KGeF2Cl (P21/m), neutral K interstitial, 40-atom cell by r²SCAN -> largest shift of a host atom 1.140 Å